Computed values

1. orthorhombic SrLa<sub>3</sub>Ir (#74): r2SCAN meta-GGA unit cell volume (20 atoms) 765.8 Å³
2. cubic PdTl<sub>2</sub>Cl<sub>6</sub> (#225): HSE06 hybrid DFT unit cell volume (36 atoms) 997.0 Å³